Computed values

Q: What does r²SCAN+rVV10 give for the (0 1 1) facet of triclinic P4 S13 V2 (P-1) (outermost layer 2 S, subsurface 2 S and S, from the bulk band edges)?
A: The surface electron affinity is 5.2 eV.

Task: estimate the HSE06 + spin-orbit coupling result for tetragonal Al1 As3 In2 (I-4m2).
Answer: undoped Seebeck coefficient (a, 600 K) -637 μV/K, undoped Seebeck coefficient (a, 900 K) -422 μV/K, undoped Seebeck coefficient (c, 600 K) -649 μV/K and undoped Seebeck coefficient (c, 900 K) -415 μV/K

Q: What does HSE06 give for interstitial N in amorphous Hf2Si2O5N2 (mean over sites) (remark: this method missed its lab check in oxides; a learned potential made the glass)?
A: The vertical level above valence band (charge +1 to 0) is 3.52 eV, the vertical level below conduction band (charge +1 to 0) is 0.91 eV, the vertical level above valence band (charge 0 to +1) is 0.35 eV, the vertical level below conduction band (charge 0 to +1) is 4.08 eV, the vertical level above valence band (charge 0 to -1) is 3.61 eV and the vertical level below conduction band (charge 0 to -1) is 0.77 eV.

Task: estimate the LDA result for trigonal C1 V2 (P-3m1) (-1.2% uniaxial strain along [11-20]).
Answer: density of states within about 0.2 eV of the Fermi level 0.550 states/eV per atom, energy relative to the unstrained cell 1.652 meV/atom and uniaxial stress, positive in tension -4.343 GPa